First-principles data

Formula  Symmetry  Case  Functional  Remark  Result  experimental value
rhombohedral HgPb5SSe5  R3  -  DFT-PBEsol  -  formation energy -0.4 eV per atom  -
Li(100) covered by Ir(100)  -  -  r2SCAN+rVV10  -  work of separation 3.92 J/m²; shortest distance across 2.59 Å; contact potential 2.62 eV  -
rhombohedral Ga2V3Ti3  R32  -  DFT-r2SCAN  -  bulk modulus 124 GPa  -
Sn2Se3  R-3c  -  r2SCAN+rVV10  -  interband ε2 (3 eV) 9.6; interband ε2 (5 eV) 9.4  -
trigonal MoWS4  P-3m1  Mo_i  r2SCAN+rVV10 with HSE06 band edges  -  unpaired electrons (charge +2) 2; unpaired electrons (charge +1) 1; unpaired electrons (charge 0) 0.00  -
monoclinic AgAcSrSe3  P2_1/m  -  r2SCAN+rVV10  -  energy above hull 64 meV/atom; cohesive energy 4.62 eV/atom; density 6.16 g/cm³; formation energy with spin-orbit coupling -1.775 eV/atom  -
rhombohedral Al3YGe3  R-3  -  DFT-r2SCAN  -  plasma frequency 1.62 eV; rms Fermi velocity 4.30 ×10⁵ m/s; resistivity times mean free path 87.2 ×10⁻¹⁶ Ω m²; lowest plasma frequency 1.40 eV; highest plasma frequency 1.71 eV; resistivity times mean free path along best axis 76.8 ×10⁻¹⁶ Ω m²  -
monoclinic BiAgBaTe3  P2_1/m  -  DFT-r2SCAN  -  lowest optical phonon at the zone centre (negative if imaginary) 25.73 cm⁻¹; mean lattice thermal conductivity at 300 K 0.773 W/(m K); mean lattice thermal conductivity at 300 K with a single isotope of each element 0.774 W/(m K)  -
Y3CuSiS7  P63  Zr on Y's site  r2SCAN with HSE06 band edges  further charges may be stable  transition level above valence band (+1/0) 1.98 eV; transition level below conduction band (+1/0) 0.77 eV  -
rhombohedral MgZrB2O6  R-3  -  DFT-r2SCAN  -  bulk over shear modulus 1.81; longitudinal sound speed 8.13 km/s; transverse sound speed 4.59 km/s; mean sound speed 5.10 km/s; Debye temperature 708 K; minimum lattice thermal conductivity 2.1 W/(m K)  -
tetragonal Ga5NiSc  P4/mmm  -  DFT-r2SCAN  -  elastic constant (C11) 190 GPa; elastic constant (C12) 32.3 GPa; elastic constant (C13) 64.6 GPa; elastic constant (C33) 181 GPa; elastic constant (C44) 37.8 GPa; elastic constant (C66) 46.5 GPa  -
orthorhombic barium disulfide (BaS2)  Immm  -  DFT (LDA)  -  lowest optical phonon at the zone centre (negative if imaginary) 94.63 cm⁻¹  -
orthorhombic Au4AgV  Pmmm  -  DFT-r2SCAN  -  mean Bader charge (V) 1.23 e; mean Bader charge (Ag) 0.25 e; mean Bader charge (Au) -0.37 e  -
tetragonal Bi2LaO4At  P4/mmm  -  DFT-r2SCAN  -  electron effective mass 0.18 electron masses  -
monoclinic AgPd3Ho4As4  Pm  -  DFT-r2SCAN  -  bulk modulus 107 GPa  -
trigonal Zn4Mg4S7Se  P3m1  -  DFT (LDA)  -  theoretical band gap 1.8 eV  -
spinel zinc iron oxide  -  -  DFT-HSE06  -  theoretical least direct gap 2.93 eV; density 5.32 g/cm³; energy above competing phases -4 meV/atom  smallest direct gap = 2.33 eV (spinel, ceramic, optical, partially inverted spinel, diffuse reflectance), density = 5.32 g/cm³ (franklinite, spinel, specific gravity of mineral)
trigonal HgCuLuAs2  P3m1  -  PET-MAD-S 1.6 (machine-learned potential)  -  elastic constant C44 22.51 GPa; Poisson's ratio (Hill average) 0.311; longitudinal speed of sound in a polycrystal 3.404 km/s; transverse speed of sound in a polycrystal 1.783 km/s; elastic Debye temperature 212.3 K  -
tetragonal AlAuMn  P4/mmm  -  DFT-r2SCAN  -  absorption of a small sphere in water (400 to 700 nm) 20 μm²/μm³; absorption of a small sphere in water (700 to 1350 nm) 5.1 μm²/μm³  -
trigonal Al2TiLaO6  P-3m1  -  DFT-r2SCAN  doubtful: it includes the strain energy of another functional's geometry  formation energy -3.2 eV per atom  -
tetragonal Co4Mn2GeSi(113) surface  P4/mmm  -  DFT-r2SCAN  -  surface energy 2.4 J/m²  -
rhombohedral MgCu3K2F12  R-3m  -  DFT-HSE06  -  theoretical band gap 0.0 eV  -
orthorhombic CoTaGe  Pnma  -  r2SCAN + SOC  The undoped crystal's own electrons and holes change the coefficient by 10 μV/K or more up to 10²¹ per cm³ at 300 K, up to 10²¹ at 600 K and up to 10²¹ at 900 K, and the second set's often at heavier doping and lower temperature too. Those values, of which some even have their sign reversed, hang on the overlap, and on giving electrons and holes the same relaxation time. HSE06 gives these bands no gap  undoped Seebeck coefficient with scattering by density of states (300 K) -47 μV/K; undoped Seebeck coefficient with scattering by density of states (600 K) -46 μV/K; undoped Seebeck coefficient with scattering by density of states (900 K) -33 μV/K  -
rhombohedral NiZnSr3O6  R-3c  600 K  r2SCAN+U  -  lattice thermal conductivity 2.4 W/(m K); isotopically pure lattice thermal conductivity 2.4 W/(m K); lattice thermal conductivity in 100 nm grains 2.1 W/(m K); lattice thermal diffusivity 0.80 mm²/s; isochoric heat capacity 3.06 MJ/(m³ K); heat capacity weighted anharmonic linewidth percent of frequency 5.4  -